First-principles data

## tetragonal MgO4Ti2 (I41/a, #88)
r2SCAN+U results
magnetic moment: 0.00 μB/atom

## orthorhombic ordered Ga0.75Al0.25As0.25Sb0.75 (Pmm2, #25)
PET-OMat-S (machine-learned potential) results
bulk modulus B0: 49 GPa

## HoCrO3 (Pnma), at 600 K
r2SCAN+U results
lattice contribution to the thermal conductivity along a within one grain of size 100 nm: 3.3 W m-1 K-1
phonon thermal conductivity in the b direction inside one 100 nm grain: 3.1 W m-1 K-1
κL ∥ c (within one 100 nm grain): 3.0 W m-1 K-1

## V3Zn3N (Fd-3m)
DFT (r2SCAN) results
imaginary dielectric function ε2 (interband only) at 3 eV: 20
imaginary dielectric function ε2 (interband only) at 5 eV: 8.5

## tetragonal Cu2O4Zn (I41/a, #88), at 600 K
DFT (r2SCAN) results
median MFP of heat-carrying phonons: 23 nm
thermal-conductivity-weighted median phonon group velocity: 3.0 km/s
thermal-conductivity-weighted median phonon lifetime: 5.6 ps

## orthorhombic Co6Fe5Pb (Immm, #71)
DFT (PBEsol) results
ΔEf: 0.13 eV per atom

## monoclinic F4MoTl (C2/c, #15)
r2SCAN+U results
ΔEf: -2.55 eV per atom

## C10H15Cl (P-1)
r2SCAN+rVV10 results
energy separation between the two highest valence bands: 0.00 eV

## rhombohedral O6PtSr2Zn (R-3, #148)
DFT (r2SCAN) results
√⟨u²⟩ per Cartesian component for Sr at 298 K: 0.095 Å
√⟨u²⟩ per Cartesian component for Zn at 298 K: 0.077 Å
√⟨u²⟩ per Cartesian component for Pt at 298 K: 0.061 Å
√⟨u²⟩ per Cartesian component for O at 298 K: 0.110 Å

## orthorhombic B2BeO4 (Pna21, #33)
DFT (r2SCAN) results
average volume per atom: 7.0 Å^3/atom

## monoclinic AuCa2Zn3 (Cm, #8)
BEEF-vdW results
D(E) averaged from about 0.2 eV below to about 0.2 eV above EF: 0.592 states/eV per atom

## potassium niobate/calcium titanate interface, (001) orientation, at the in-plane lattice constant of SrTiO3
a dielectric-dependent hybrid + SOC results
remark: this method failed a lab check: barrier for electrons
band offset CBM(second layer) − CBM(first layer): 0.809 eV

## scheelite-type potassium periodate
DFT (r2SCAN) results
elastic constant C16: -5.0 GPa

## BiAl(BO3)2 (P63/m), neutral O vacancy
DFT (r2SCAN) results
vacancy-induced change in total magnetic moment: 0.00 μB

## tetragonal Au2NbV5 (P-4m2, #115), (210) surface
DFT (r2SCAN) results
work function: 4.16 eV

## hexagonal Al5Mn (P-62m, #189)
DFT (r2SCAN) results
ΔEf: -0.09 eV per atom

## cubic PtRu (Pm-3m, #221)
PBEsol+DMFT results
maximum PM-phase persistent d-shell moment: 0.397 μB
maximum short-time (τ = 0) d-shell moment: 1.667 μB
m*/m_band: 1.317

## ZrSeS on Sb2Te3
r2SCAN+rVV10 results
binding energy per unit area: 14.33 meV Å⁻²
interlayer distance d: 3.466 Å
interlayer dipole step: 0.218 eV

## hexagonal AlCuNd (P-62m, #189)
DFT (r2SCAN) results
remark: 4f levels left out
computed energy gap: 0.00 eV

## orthorhombic Au2In8Rh3 (Cmmm, #65)
DFT (r2SCAN) results
N(EF): 0.37 per eV per atom

## KGdSe2 (R-3m)
r2SCAN+rVV10 results
computed energy gap: 2.31 eV

## tetragonal BaGePdSi2 (I4mm, #107)
hybrid DFT (HSE06) results
computed energy gap: 0.00 eV

## rhombohedral Pd4PtSn10 (R-3m, #166)
DFT (r2SCAN) results
computed fundamental gap including spin–orbit effects: 0.00 eV

## hexagonal C3Ca3IrN3 (P63/m, #176), at 300 K
DFT (r2SCAN) results
κ-weighted median phonon group velocity for transport along the most conductive direction: 2.1 km/s
median heat-carrier lifetime in the most thermally conductive direction: 6.7 ps

## hexagonal CaCu3Mg2 (P63/mmc, #194)
DFT (r2SCAN) results
ΔEf: -0.03 eV per atom

## anatase titanium dioxide (I41/amd, #141), magnesium-magnesium pair (Mg_{Ti}–Mg_{Ti})
hybrid DFT (HSE06) results
binding energy Eb (positive = bound) for (Mg_{Ti}-Mg_{Ti})^4- formed from Mg_{Ti}^2- + Mg_{Ti}^2-: -0.39 eV

## tetragonal AuLaN (I4/mmm, #139)
r2SCAN shifted to the HSE06 gap results
zero-frequency electronic refractive index: 3.58
high-frequency relative permittivity: 12.8
589 nm refractive index: 3.13
long-wavelength Δn: 0.466
589 nm birefringence: 1.139
direct absorption onset at α = 1 μm⁻¹: 0.66 eV

## tetragonal GeNbRhRu (I-4m2, #119)
DFT (r2SCAN) results
unscreened Drude ħω_p: 2.96 eV
minimum Drude plasma frequency over polarization directions: 2.33 eV
lowest plasmon excitation energy: 22.06 eV
solar absorptance of an opaque sample: 44 %
visible transmittance T_vis at a film thickness of 10 nm: 15 %
spectral extent of optical hyperbolicity: 0.00 eV

## monoclinic Al3Mg2Pt2 (C2/m, #12)
DFT (r2SCAN) results
ρλ along the worst axis: 32.9 ×10⁻¹⁶ Ω m²

## CaPd3Sn2 (P6/mmm)
DFT (r2SCAN) results
Pd 4d orbital occupancy per atom: 9.4
EF-referenced center of mass of the occupied Pd 4d partial DOS: -3.28 eV
Sn 5s orbital occupancy per atom: 1.4
EF-referenced center of mass of the occupied Sn 5s partial DOS: -8.16 eV
Sn 5p orbital occupancy per atom: 2.9
EF-referenced center of mass of the occupied Sn 5p partial DOS: -3.53 eV

## monoclinic Al2AuBa2 (C2/c, #15)
DFT (r2SCAN) results
imaginary dielectric function ε2 (interband only) at 0.5 eV: 29
imaginary dielectric function ε2 (interband only) at 0.75 eV: 34
imaginary dielectric function ε2 (interband only) at 1 eV: 24
imaginary dielectric function ε2 (interband only) at 1.25 eV: 22
imaginary dielectric function ε2 (interband only) at 1.5 eV: 20
imaginary dielectric function ε2 (interband only) at 2 eV: 15

## AgPS3 (P42/mnm)
r2SCAN+rVV10 results
electron effective mass m*: 3.20 mₑ